compound; symmetry; method; remark; result
Ti-Nb-Ir compound Ti2NbIr; P42/mmc; r²SCAN; -; average spin moment per Ti atom including induced moments 0.42 Bohr magnetons
SrMn2O6 (strontium manganese oxide); P-31m; r²SCAN; -; average spin moment per Mn atom including induced moments 1.99 Bohr magnetons
C28H26Mn2N4O10; P-1; r2SCAN+rVV10; -; average spin moment per Mn atom including induced moments 5 Bohr magnetons
FrKMnCl4 (francium potassium manganese chloride); P21/m; r2SCAN+U+rVV10; -; average spin moment per Mn atom including induced moments 5 Bohr magnetons
Ag6NiCl12 (silver nickel chloride); R-3; r²SCAN; -; average spin moment per Ni atom including induced moments 1.52 Bohr magnetons
SrCoF4 (strontium cobalt fluoride); Ama2; r2SCAN+U; -; average spin moment per Co atom including induced moments 3 Bohr magnetons
Cr1 P1 Te1; P213; r²SCAN; -; average spin moment per Cr atom including induced moments 3 Bohr magnetons
Ca2FeCrO5 (calcium iron chromium oxide); Pnma; r²SCAN; -; "average spin moment per Fe atom including induced moments 4.73 Bohr magnetons; average spin moment per Cr atom including induced moments 2.84 Bohr magnetons"
PdAuF6 (palladium gold fluoride); P-1; r²SCAN; -; average spin moment per Au atom including induced moments 1 Bohr magnetons
CaRhIrO6 (calcium rhodium iridium oxide); P-31c; r²SCAN; -; "average spin moment per Rh atom including induced moments 1.12 Bohr magnetons; average spin moment per Ir atom including induced moments 2.2 Bohr magnetons"
KNiFeF6 (potassium nickel iron fluoride); P312; r2SCAN+U; -; "average spin moment per Ni atom including induced moments 2 Bohr magnetons; average spin moment per Fe atom including induced moments 5 Bohr magnetons"
ScPaMoO6 (scandium protactinium molybdenum oxide); P-31c; r²SCAN; -; average spin moment per Mo atom including induced moments 1.99 Bohr magnetons
I1 Ni1 O6 Rh1; P-31c; r²SCAN; -; average spin moment per Ni atom including induced moments 2 Bohr magnetons
MnGaSe3; C2/m; r²SCAN; -; average spin moment per Mn atom including induced moments 3.91 Bohr magnetons
CrRuF6; R-3; r2SCAN+U; -; "average spin moment per Cr atom including induced moments 3 Bohr magnetons; average spin moment per Ru atom including induced moments 1 Bohr magnetons"
Hf-Mn-Pd compound Hf4MnPd; P4/mmm; r²SCAN; -; average spin moment per Mn atom including induced moments 3.71 Bohr magnetons
MgMnCr4Se8 (magnesium manganese chromium selenide); F-43m; r²SCAN; -; "average spin moment per Mn atom including induced moments 5 Bohr magnetons; average spin moment per Cr atom including induced moments 3 Bohr magnetons"
indium manganite (MnInO3); P-1; r2SCAN+U; -; average spin moment per Mn atom including induced moments 4 Bohr magnetons
Cl8 H2 Tc1 Tl1; C2/m; r2SCAN+rVV10; -; average spin moment per Tc atom including induced moments 2 Bohr magnetons
Li4Ca3Mn2N6; C2/m; r²SCAN; -; average spin moment per Mn atom including induced moments 2 Bohr magnetons
V-Pd-Pt compound V2PdPt; P4/mmm; r²SCAN; The state that began with all its spins parallel has lost its moments, and lies 54 meV per spin above this order in r2SCAN, which is far less than parallel spins do in the model. So its spins don't follow the model, and none of these values can be relied on; average spin moment per V atom including induced moments 1.33 Bohr magnetons
FeRuO4 (iron ruthenium oxide); I41md; r²SCAN; -; "average spin moment per Fe atom including induced moments 4.48 Bohr magnetons; average spin moment per Ru atom including induced moments 2.34 Bohr magnetons"
SrMn2S4 (strontium manganese sulfide); Fdd2; r²SCAN; -; average spin moment per Mn atom including induced moments 3.9 Bohr magnetons
Gd2ZrO5 (gadolinium zirconium oxide); Cmcm; r²SCAN; -; average spin moment per Gd atom including induced moments 7 Bohr magnetons
Ca3Cu2O5; Immm; r²SCAN; -; average spin moment per Cu atom including induced moments 0.58 Bohr magnetons
manganese tellurite (MnTeO3); Pnma; r2SCAN+U; -; average spin moment per Mn atom including induced moments 5 Bohr magnetons
TcH2Br6; C2/c; r2SCAN+rVV10; -; average spin moment per Tc atom including induced moments 3 Bohr magnetons
Cl1 Cs1 Eu1 I2; P4/mbm; r2SCAN+U; -; average spin moment per Eu atom including induced moments 6.95 Bohr magnetons
chromium pentafluoride (CrF5); Pbcm; r2SCAN+U+rVV10; -; average spin moment per Cr atom including induced moments 1 Bohr magnetons